Computed values

DFT (r2SCAN) gives Sc5Si6 [Cmmm] a λep⟨(ħω)²⟩ of 228 meV² and a logarithmic average phonon frequency ω_log in r2SCAN, including any spin-orbit correction of 26.3 meV.